Computed values

Q: What does r2SCAN meta-GGA give for ordered Cs0.5Rb0.5Mg0.75Cd0.25P (Fmm2, no. 42)?
A: The unit cell volume is 1358 Å³, the number of atoms in the cell is 48 and the volume per atom is 28.29 Å³.

Task: estimate the r2SCAN meta-GGA result for YAgIn (Pnma).
Answer: unit cell volume 282.6 Å³ and number of formula units Z 4

Task: estimate the r2SCAN meta-GGA result for KP5 (Pnma, no. 62).
Answer: unit cell volume 550.6 Å³ and number of atoms in the cell 24

Task: estimate the DFT-LDA result for SmTe (P63/mmc, no. 194).
Answer: unit cell volume (Z = 2) 127.0 Å³

Task: estimate the r2SCAN meta-GGA result for Pt12Mn3Nb (P4/mmm, no. 123).
Answer: unit cell volume 242.4 Å³ and number of atoms in the cell 16

Q: What does DFT (PBE) give for Sn2Cu5Ag (Pm, no. 6)?
A: The unit cell volume is 126.7 Å³ and the number of atoms in the cell is 8.

Q: What does PET-OMat-S (machine-learned potential) give for CrTaN2 (Pmm2, no. 25)?
A: The unit cell volume (Z = 1) is 38.34 Å³.

Q: What does HSE06 hybrid DFT give for In4Ga2Sb5P (C2)?
A: The unit cell volume is 609.5 Å³ and the number of atoms in the cell is 24.

Task: estimate the r2SCAN meta-GGA result for MoTiC (I41md, no. 109).
Answer: unit cell volume (12 atoms) 154.8 Å³ and volume per atom 12.90 Å³

Task: estimate the HSE06 hybrid DFT result for La2TiO5 (P21/c).
Answer: unit cell volume 413.1 Å³ and number of atoms in the cell 32

Q: What does SevenNet-0 (machine-learned potential) give for TiCa2SbO6 (P4/mmm, no. 123)?
A: The unit cell volume is 130.1 Å³ and the number of formula units Z is 1.

Task: estimate the r2SCAN meta-GGA result for PtRb2C2 (P-3m1, no. 164).
Answer: unit cell volume (5 atoms) 131.3 Å³ and volume per atom 26.27 Å³

Q: What does PET-MAD-S 1.6 (machine-learned potential) give for LuYSb (P4/nmm, no. 129)?
A: The unit cell volume (6 atoms) is 164.4 Å³.

Task: estimate the r2SCAN meta-GGA result for NbBaF7 (Pa-3, no. 205).
Answer: unit cell volume 971.3 Å³ and number of formula units Z 8

Q: What does r²SCAN+U give for AuCoNa2O4 (Amm2, no. 38)?
A: The unit cell volume is 222.1 Å³, the number of atoms in the cell is 16 and the volume per atom is 13.88 Å³.

Task: estimate the DFT (PBEsol) result for GaBAs2 (P3m1, no. 156).
Answer: unit cell volume 142.9 Å³, number of atoms in the cell 8 and volume per atom 17.86 Å³

Q: What does PBEsol+D3(BJ) give for NbCs3Se2Te2 (Fmm2, no. 42)?
A: The unit cell volume (32 atoms) is 1275 Å³ and the volume per atom is 39.85 Å³.

Q: What does PET-OMat-S (machine-learned potential) give for SnIn3Au3 (R-3, no. 148)?
A: The unit cell volume (hexagonal axes, 42 atoms) is 1076 Å³.

Q: What does DFT (PBEsol) give for TaNb3N4 (Imm2)?
A: The unit cell volume (16 atoms) is 167.0 Å³.

Q: What does r2SCAN meta-GGA give for K2VO2(PO4) (P21212)?
A: The unit cell volume (40 atoms) is 624.4 Å³.

Task: estimate the r2SCAN meta-GGA result for HfTa10Nb3C7 (P3).
Answer: unit cell volume 294.4 Å³ and number of atoms in the cell 21

Q: What does HSE06 hybrid DFT give for SnBa3N (P4/mmm, no. 123)?
A: The unit cell volume (5 atoms) is 169.3 Å³.

Task: estimate the r2SCAN meta-GGA result for AgLi2F4 (P21/c, no. 14).
Answer: unit cell volume 156.5 Å³ and number of atoms in the cell 14

Task: estimate the BLYP+D3 result for CdCu2SiS2Se2 (Fmm2, no. 42).
Answer: unit cell volume (Z = 4) 685.3 Å³ and volume per atom 21.41 Å³